Computed values

According to r2SCAN, AgCd2GaSe4 in Cm, monoclinic (+2% (010) biaxial strain) has a maximum first-shell Ga–neighbour separation r_max of 2.540 angstrom and a relative change in the (010) interplanar spacing of -1.982 %.
According to r²SCAN+rVV10, Ag2GaSnSe4 in I-4, tetragonal has a density of states at the Fermi level with spin-orbit coupling of 0.51 per eV per atom.
According to r2SCAN, Hf3Co4Al in R-3m, rhombohedral has a c13 of 99.44 GPa, a c33 of 293.3 GPa, a c44 of 89.59 GPa, a largest local spin magnetic moment μ_spin of 1.243 μB, an isotropic Poisson ratio (VRH) of 0.257 and an aggregate compressional wave velocity VP of 5.090 km s⁻¹.
At the r²SCAN+rVV10 level, TlNbCl6 in C2/c shows a formation energy from the elements of -1.5 eV/atom.